Calculations on electron transport in ordered In$_{0.5}$Al$_{0.5}$Se (space group C2/c) with HSE06+SOC yield a S at carrier concentration 1e+18 cm⁻³ and T = 900 K of -235 μV/K, a S at carrier concentration 1e+19 cm⁻³ and T = 900 K of -286 μV/K and a S at carrier concentration 1e+20 cm⁻³ and T = 900 K of -131 μV/K.
With r²SCAN+rVV10, we obtain for NaY$_{6}$Bi$_{2}$MgTe$_{6}$ (space group P3m1) a V/N of 30.6 Å³ per atom.
With r²SCAN, we obtain for SrMg$_{3}$Ag$_{2}$ (space group P6/mmm) a Fermi-level DOS projected onto Sr 4d orbitals (per eV per Sr atom) of 0.72 and a Fermi-level DOS projected onto Ag 4d orbitals (per eV per Ag atom) of 0.026.
With r²SCAN, we obtain for nickel diphosphide (NiP$_{2}$) (space group Pnnm) a small-sphere absorption in water over the 400–700 nm range of 7.5 μm²/μm³ and a small-sphere absorption in water over the 700–1350 nm range of 1.8 μm²/μm³.